DFT results

compound & space group & method & coefficient of direct absorption for 589 nm light [per μm] & ideal PCE at 0.5 μm absorber thickness (direct transitions only) [%] \\
\hline
WO3 & Im-3 & r2SCAN shifted to the HSE06 gap & 0.0065 & 7.3 \\